First-principles data

According to r2SCAN, hexagonal intermetallic NiZn5 (No. 189) has a nearest neighbours (Ni–Zn) of 2.58 Å and a nearest neighbours (Zn–Zn) of 2.59 Å. According to r2SCAN, orthorhombic thallium lead indium fluoride (TlPbInF6) (No. 74) has a nearest neighbours (In–F) of 2.05 Å, a nearest neighbours (Pb–F) of 2.41 Å and a nearest neighbours (Tl–F) of 2.86 Å.